Computed values

1. Ni5Cu [P4/mmm]: r2SCAN mean Bader effective charge QB of Ni 0.00 e, mean Bader effective charge QB of Cu 0.02 e
2. Au₂PtY₃ [P4/mmm, #123]: r2SCAN mean Bader effective charge QB of Y 1.74 e, mean Bader effective charge QB of Pt -1.90 e, mean Bader effective charge QB of Au -1.66 e
3. double perovskite MoCoBa₂O₆: r2SCAN+U mean Bader effective charge QB of Ba 1.60 e, mean Bader effective charge QB of Co 1.44 e, mean Bader effective charge QB of Mo 2.86 e, mean Bader effective charge QB of O -1.25 e
4. NbON [C2/m, #12]: r2SCAN mean Bader effective charge QB of Nb 2.69 e, mean Bader effective charge QB of O -1.19 e, mean Bader effective charge QB of N -1.50 e
5. RhW₂Ta₃ [P4/mmm, #123]: r2SCAN mean Bader effective charge QB of Ta 0.90 e, mean Bader effective charge QB of W -0.72 e, mean Bader effective charge QB of Rh -1.25 e
6. AuIr₃La₈Te₄ [R-3m, #166]: r2SCAN+rVV10 mean Bader effective charge QB of La 1.53 e, mean Bader effective charge QB of Ir -1.88 e, mean Bader effective charge QB of Au -1.48 e, mean Bader effective charge QB of Te -1.27 e
7. Pt₅ScSb [P4/mmm, #123]: r2SCAN mean Bader effective charge QB of Sc 1.74 e, mean Bader effective charge QB of Pt -0.53 e, mean Bader effective charge QB of Sb 0.89 e
8. In₃Pd₄Ca [P4/mmm, #123]: r2SCAN mean Bader effective charge QB of Ca 1.35 e, mean Bader effective charge QB of Pd -0.71 e, mean Bader effective charge QB of In 0.50 e
9. Cs2LiInSb2 [Ibam]: r2SCAN+rVV10 mean Bader effective charge QB of Cs 0.69 e, mean Bader effective charge QB of Li 0.88 e, mean Bader effective charge QB of In 0.42 e, mean Bader effective charge QB of Sb -1.33 e
10. O₂FeF₆ [P-1, #2]: r2SCAN+rVV10 mean Bader effective charge QB of Fe 2.28 e, mean Bader effective charge QB of O 0.32 e, mean Bader effective charge QB of F -0.49 e
11. Ni₂SrS₄ [P2₁/m, #11]: r2SCAN mean Bader effective charge QB of Sr 1.56 e, mean Bader effective charge QB of Ni 0.53 e, mean Bader effective charge QB of S -0.66 e
12. PtCa₂Ge₂Si [Fmmm, #69]: r2SCAN mean Bader effective charge QB of Ca 1.44 e, mean Bader effective charge QB of Pt -1.61 e, mean Bader effective charge QB of Ge -0.66 e, mean Bader effective charge QB of Si 0.05 e
13. PtAgLiF₆ [P-31c, #163]: r2SCAN mean Bader effective charge QB of Li 0.92 e, mean Bader effective charge QB of Ag 0.89 e, mean Bader effective charge QB of Pt 1.99 e, mean Bader effective charge QB of F -0.63 e
14. Ga₄Rh₅Mg [P4/mmm, #123]: r2SCAN mean Bader effective charge QB of Mg 1.59 e, mean Bader effective charge QB of Rh -0.85 e, mean Bader effective charge QB of Ga 0.67 e
15. AuBa₄S₃ [Pmmm, #47]: r2SCAN+rVV10 mean Bader effective charge QB of Ba 1.40 e, mean Bader effective charge QB of Au -1.19 e, mean Bader effective charge QB of S -1.47 e
16. Bi2MgS4 [C2/m]: r2SCAN mean Bader effective charge QB of Bi 1.36 e, mean Bader effective charge QB of Mg 1.70 e, mean Bader effective charge QB of S -1.11 e